Computed values

1. LiCu2PS4 [Pmn21]: DFT-PBE density ρ 3.32 g/cc, E_compound − E_competing phases -11 meV/atom, cohesive energy (E_coh) 3.56 eV atom⁻¹
2. cubic AsB [#216], at 5 GPa: GLLB-SC orientationally averaged effective hole mass (harmonic average) 0.235 m0
3. tetragonal H4NiRb2 [#139]: DFT-r2SCAN enthalpy of formation -0.24 eV atom⁻¹
4. orthorhombic O5V2 [#46]: r2SCAN+rVV10 density ρ 3.21 g/cc, cohesive energy (E_coh) 5.86 eV atom⁻¹ [lab value: O5V2 (Pmmn): cohesive energy 5.6292 eV per atom (0 K); O5V2 (α, Pmmn): density 3.4 g/cm³]
5. monoclinic HgPt3S4 [#14]: r2SCAN+rVV10 V/N 19.6 Å³ per atom
6. CrHfN [P4/nmm], no spin: DFT-r2SCAN density ρ 11.45 g/cc, cohesive energy (E_coh) 6.02 eV atom⁻¹, electronic DOS g(EF) 0.50 per eV per atom
7. B2NP [P3m1]: GFN1-xTB (tight binding) electron band mass 0.74 m0
8. monoclinic CrMn2S6Ti [#5]: DFT-r2SCAN theoretical minimum vertical gap between the valence and conduction bands 0.38 eV
9. Li2Ge3ON4 [P21]: r2SCAN+rVV10 with independent particles and HSE06's gap, where absorption reaches 1 per μm (remark: by direct transitions alone, 0.07 eV above the indirect gap) photon energy at which the absorption coefficient reaches 1 μm⁻¹ 4.51 eV
10. ZrSiC2 [R3m], at 20 GPa: DFT-r2SCAN change in cell volume -9.595 %
11. trigonal CdO7STc2 [#156]: DFT-HSE06 theoretical electronic band gap 3.29 eV
12. monoclinic N3PTi [#15]: DFT-r2SCAN modulus of elasticity in shear 142 GPa, elastic modulus 354 GPa